CuAlGeS4 (space group I-4) by r²SCAN + spin-orbit coupling => r2SCAN band gap with spin-orbit coupling 2.05 eV
LaY3S6 (space group P2_1/m, monoclinic), neutral La vacancy, La-rich by r2SCAN meta-GGA => E_f 8.94 eV